crystal; symmetry; theory; remark; result
Sr2IrGe; R3m; OFR2; -; "cell volume V (hexagonal axes) 385.0 Å³; number of atoms in the cell 12; volume per atom 32.08 Å³"
zirconium telluride ZrTe2; R-3m, rhombohedral; r²SCAN+D3(BJ); -; "unit cell volume (hexagonal axes) 843.1 Å³; number of formula units Z 9; volume per atom 31.22 Å³"
intermetallic Ti5Co4Al; P4/mmm, tetragonal; PBEsol; -; "cell volume V 133.3 Å³; number of formula units Z 1"
Sr2Zn3; Cmcm; r2SCAN; -; unit cell volume (Z = 4) 553.8 Å³
FeICl2; C2; PBE; -; "conventional cell volume (Z = 4) 673.3 Å³; volume per atom 42.08 Å³"
europium nickel germanide EuNiGe3; I4mm, tetragonal; PBEsol; -; volume of the unit cell (Z = 2) 178.5 Å³
MgSiN2; R3m, rhombohedral; PET-OMat-S (machine-learned potential); -; volume of the conventional unit cell (hexagonal axes, 12 atoms) 132.9 Å³
calcium mercury arsenide CaHgAs; P-1, triclinic; HSE06; -; "volume of the conventional unit cell (Z = 2) 155.5 Å³; volume per atom 25.91 Å³"
δ′-Ti2N; -; PBEsol; -; unit-cell volume (12 atoms) 148.1 Å³
Ba2O(O2); I41/amd, tetragonal; HSEsol; -; "cell volume 355.0 Å³; number of atoms in the cell 20; volume per atom 17.75 Å³"
GdNHBr; P63mc; r²SCAN+rVV10; -; volume of the conventional unit cell (Z = 2) 139.8 Å³
K2GeBr6; P4/mnc, tetragonal; PET-MAD-S 1.6 (machine-learned potential); -; "unit cell volume 556.5 Å³; number of atoms in the cell 18"
TlErTe2; R-3m; PBEsol; "not the ground state; doubtful"; "cell volume (hexagonal axes) 391.0 Å³; number of formula units Z 3"
titanium carbide Ti3C; P-3m1, trigonal; r2SCAN; -; "unit-cell volume (Z = 1) 57.92 Å³; volume per atom 14.48 Å³"
In2BrI; Cm, monoclinic; LDA; -; "unit cell volume 743.3 Å³; number of formula units Z 6"
Cd4Sb2S; I4/mmm; BEEF-vdW; -; "unit-cell volume 414.2 Å³; number of formula units Z 2; volume per atom 29.59 Å³"
Ca2MgSi2O7; C2/c, monoclinic; HSE06; -; "cell volume V (48 atoms) 628.3 Å³; volume per atom 13.09 Å³"
intermetallic Sc4CuRuAg4; Cmmm, orthorhombic; PBEsol; -; volume of the conventional unit cell (20 atoms) 346.3 Å³
L21 TiPd2Sn; -; TPSS; -; "conventional cell volume 264.6 Å³; number of atoms in the cell 16; volume per atom 16.54 Å³"
tungsten titanium carbide WTi4C5; R-3m, rhombohedral; PBE; -; "unit-cell volume (hexagonal axes) 306.9 Å³; number of formula units Z 3"
CeNiAl; P-62m; SevenNet-l3i5 (machine-learned potential); -; "unit-cell volume 166.2 Å³; number of formula units Z 3"
KNaMoO2F4; P4/nmm; PET-OMat-S (machine-learned potential); -; "cell volume 311.7 Å³; number of atoms in the cell 18"
Rh2FeGa; P4/mmm; PBEsol; -; "unit cell volume (Z = 1) 52.71 Å³; volume per atom 13.18 Å³"
cesium lead iodide CsPbI3; P21/m, monoclinic; r²SCAN+rVV10; -; unit cell volume (Z = 2) 475.2 Å³